{"formula": "BiScTe3", "sg": "R3m", "case": "Bi on Te's site, site 3a at 0 0 0.39", "xc": "hybrid DFT (HSE06)", "(0/-1) charge transition level above the VBM [eV]": 0.00, "(0/-1) charge transition level below the CBM [eV]": 1.29}
{"formula": "orthorhombic sodium lithium mercury bromide NaLiHgBr4", "sg": "Imma, #74", "xc": "r²SCAN+rVV10 shifted to the HSE06 gap", "n∞": 1.93, "electronic dielectric constant": 3.72, "refractive index n (λ = 589 nm)": 2.02, "birefringence in the long-wavelength limit": 0.038, "birefringence Δn at 589 nm": 0.051, "Abbe number": 12}
{"formula": "monoclinic Y2Ag2Al3 intermetallic", "sg": "C2/m, #12", "xc": "DFT (r2SCAN)", "real part of the dielectric function at 633 nm": -4.2, "Im(ε) at 633 nm": 17}
{"formula": "cubic WPt7 intermetallic", "sg": "Fm-3m, #225", "xc": "DFT (r2SCAN)", "shear modulus [GPa]": 77, "E-modulus [GPa]": 212}
{"formula": "BaGe2", "sg": "P-3m1", "case": "(10-11) surface", "xc": "DFT (r2SCAN)", "vacuum work function [eV]": 3.01}
{"formula": "F-43m ZnS(110) on I-42d AgAlTe2(101)", "xc": "r²SCAN+rVV10 with HSE06 band edges", "valence band offset of ZnS with respect to AgAlTe2 [eV]": -1.14, "conduction band offset of ZnS with respect to AgAlTe2 [eV]": 0.300}
{"formula": "hexagonal gadolinium palladium phosphide GdPdP", "sg": "P63/mmc, #194", "xc": "DFT (r2SCAN)", "magnetic moment per atom [μB per atom]": 2.36}
{"formula": "monoclinic Bi3S4Cl", "sg": "C2/m, #12", "xc": "r²SCAN+rVV10", "dNN(Bi–S) [angstrom]": 2.70, "dNN(Bi–Cl) [angstrom]": 3.19}